{"formula": "Co-Ni-Al compound CoNi₄Al₅", "sg": "P4/mmm", "xc": "DFT (PBEsol)", "volume of the unit cell (Z = 1) [Å³]": 116.3}
{"formula": "ScHf₂NbC₃N", "sg": "R3m", "xc": "DFT (r2SCAN)", "unit-cell volume (hexagonal axes, 24 atoms) [Å³]": 285.8}